Ag₂Co₃Ni₃ (P3m1, trigonal) by LDA (remark: doubtful: it includes the strain energy of another functional's geometry) => ΔH_f 0.21 eV/atom